KTiCl4 (C2/c) by r2SCAN+U+rVV10 → formation energy relative to the convex hull 44 meV atom⁻¹, mass density 1.99 g/cm³
Ba10Y5Cu15O32 (P-1) by r2SCAN+U → formation energy relative to the convex hull 10 meV atom⁻¹, mass density 6.17 g/cm³
Cs4PbNp3O12 (Im-3m) by r2SCAN+U → formation energy relative to the convex hull 24 meV atom⁻¹, mass density 7.83 g/cm³
Gd2S3 (Pnma) by DFT (r2SCAN) → formation energy relative to the convex hull 0.0 meV atom⁻¹, E_coh per atom 5.73 eV/atom, mass density 6.13 g/cm³ [observed: density 6.14 g/cm³ (α, pycnometry)]
RaBiPtO6 (P312) by DFT (r2SCAN) → formation energy relative to the convex hull 33 meV atom⁻¹, E_coh per atom 4.23 eV/atom, mass density 7.84 g/cm³, formation enthalpy with spin-orbit coupling -1.254 eV/atom
Ra(OH)At·4H2O (P-1) by r2SCAN+rVV10 → formation energy relative to the convex hull 0.0 meV atom⁻¹, mass density 4.27 g/cm³, formation enthalpy with spin-orbit coupling -1.281 eV/atom
Rb4PaF10 (C2/m) by DFT (r2SCAN) → formation energy relative to the convex hull 21 meV atom⁻¹, E_coh per atom 4.51 eV/atom, mass density 4.23 g/cm³, formation enthalpy with spin-orbit coupling -3.309 eV/atom
TmH2Cl (R-3m) by r2SCAN+rVV10 (remark: 4f levels left out) → formation energy relative to the convex hull 0.0 meV atom⁻¹, mass density 6.32 g/cm³
C20H36BrCuN4 (I-4m2) by r2SCAN+rVV10 → formation energy relative to the convex hull 157 meV atom⁻¹, E_coh per atom 4.33 eV/atom, mass density 1.26 g/cm³
NaLiF2 (R-3m) by DFT (r2SCAN) → formation energy relative to the convex hull 42 meV atom⁻¹, E_coh per atom 4.12 eV/atom, mass density 2.82 g/cm³
CsLuCoSe3 (Cmcm) by r2SCAN+rVV10 → formation energy relative to the convex hull 0.0 meV atom⁻¹, E_coh per atom 4.51 eV/atom, mass density 5.91 g/cm³
C2H2O4Pb (P212121) by r2SCAN+rVV10 → formation energy relative to the convex hull 133 meV atom⁻¹, E_coh per atom 4.92 eV/atom, mass density 4.81 g/cm³, formation enthalpy with spin-orbit coupling -1.034 eV/atom
La3Ag3Sb4 (I-43d) by r2SCAN+rVV10 → formation energy relative to the convex hull 44 meV atom⁻¹, E_coh per atom 4.25 eV/atom, mass density 7.74 g/cm³, formation enthalpy with spin-orbit coupling -0.909 eV/atom
Ca3Cu3(PO4)4 (P2_1/c) by r2SCAN+U → formation energy relative to the convex hull 0.0 meV atom⁻¹, mass density 3.60 g/cm³
BaAgNbS4 (P2_1/m) by r2SCAN+rVV10 → formation energy relative to the convex hull 64 meV atom⁻¹, E_coh per atom 4.75 eV/atom, mass density 4.33 g/cm³
C8H13NO3S (P2_1) by r2SCAN+rVV10 → formation energy relative to the convex hull 159 meV atom⁻¹, E_coh per atom 4.50 eV/atom, mass density 1.41 g/cm³
NaZn2(HPO4)(PO4) (P-1) by DFT (r2SCAN) → formation energy relative to the convex hull 0.0 meV atom⁻¹, E_coh per atom 4.69 eV/atom, mass density 3.20 g/cm³
C6H8NNaO5 (Ima2) by r2SCAN+rVV10 → formation energy relative to the convex hull 293 meV atom⁻¹, E_coh per atom 4.61 eV/atom, mass density 1.56 g/cm³
CaCd4O5 (I4/m) by DFT (r2SCAN) → formation energy relative to the convex hull 0.0 meV atom⁻¹, E_coh per atom 3.72 eV/atom, mass density 7.20 g/cm³
Ag3InGa2Se6 (I-4) by r2SCAN+rVV10 → formation energy relative to the convex hull 1 meV atom⁻¹, E_coh per atom 3.38 eV/atom, mass density 5.71 g/cm³
TlCaAcCl6 (P-31c) by r2SCAN+rVV10 → formation energy relative to the convex hull 109 meV atom⁻¹, E_coh per atom 4.23 eV/atom, mass density 3.77 g/cm³, formation enthalpy with spin-orbit coupling -2.401 eV/atom
Na2Cu2Si4O11·2H2O (P-1) by r2SCAN+U → formation energy relative to the convex hull 9 meV atom⁻¹, mass density 3.06 g/cm³
K4TlAt5 (I4/mmm) by r2SCAN+rVV10 → formation energy relative to the convex hull 4 meV atom⁻¹, mass density 5.12 g/cm³, formation enthalpy with spin-orbit coupling -1.184 eV/atom
C26H24CoF2N8O10 (P-1) by r2SCAN+rVV10 → formation energy relative to the convex hull 197 meV atom⁻¹, E_coh per atom 5.07 eV/atom, mass density 1.79 g/cm³
BaBiCuSe3 (P2_1/m) by r2SCAN+rVV10 → formation energy relative to the convex hull 14 meV atom⁻¹, E_coh per atom 3.87 eV/atom, mass density 6.46 g/cm³, formation enthalpy with spin-orbit coupling -0.985 eV/atom
Ag3PdF6 (P21/c) by DFT (r2SCAN) → formation energy relative to the convex hull 7 meV atom⁻¹, E_coh per atom 3.12 eV/atom, mass density 6.26 g/cm³
CaCrF5 (C2/c) by r2SCAN+U → formation energy relative to the convex hull 7 meV atom⁻¹, mass density 3.14 g/cm³
Ba2Co3N2 (Cmce) by DFT (r2SCAN) → formation energy relative to the convex hull 89 meV atom⁻¹, E_coh per atom 4.36 eV/atom, mass density 5.80 g/cm³
Li4Ca3Si2N6 (C2/m) by DFT (r2SCAN) → formation energy relative to the convex hull 0.0 meV atom⁻¹, E_coh per atom 4.53 eV/atom, mass density 2.87 g/cm³
Ba2CaO3 (P-3m1) by DFT (r2SCAN) → formation energy relative to the convex hull 89 meV atom⁻¹, E_coh per atom 5.27 eV/atom, mass density 5.39 g/cm³
LaCO (C2/m) by DFT (r2SCAN) → formation energy relative to the convex hull 34 meV atom⁻¹, E_coh per atom 6.92 eV/atom, mass density 5.34 g/cm³
C10H26IKN2O6 (P-1) by r2SCAN+rVV10 → formation energy relative to the convex hull 115 meV atom⁻¹, E_coh per atom 4.13 eV/atom, mass density 1.75 g/cm³, formation enthalpy with spin-orbit coupling -0.497 eV/atom